Computed values

Ba16Zr7VO32 in P4/mmm was studied in r2SCAN0 (remark: the magnetic order is undecided), where its net magnetic moment equals 1.00 μB per formula unit.

Within DFT (r2SCAN), Zn5O4F2 in Pnnm is found to have a magnetic moment of 0.00 μB/formula unit.

Within DFT (r2SCAN), YRhIn2 in Cmcm is found to have a net magnetic moment per formula unit of 0.00 μB.

ZrSn2 in Fddd was studied in r2SCAN+rVV10, where its total magnetic moment equals 0.00 μB/formula unit.

Within DFT (r2SCAN), CaPtSi in P213 is found to have a magnetic moment of 0.00 μB per formula unit.

Co3PdNi8 in C2/m was studied in hybrid DFT (HSE06) (remark: doubtful: the cell isn't fully relaxed; another spin order may be lower), where its magnetic moment equals 13.57 μB per formula unit.

Within DFT (r2SCAN), CoNiZn4 in Cmmm is found to have a total magnetic moment of 0.00 μB per formula unit.

Within hybrid DFT (HSE06), Fe2RuCd3 in P4/mmm (remark: another spin order may be lower) is found to have a net magnetic moment of 6.84 μB per formula unit.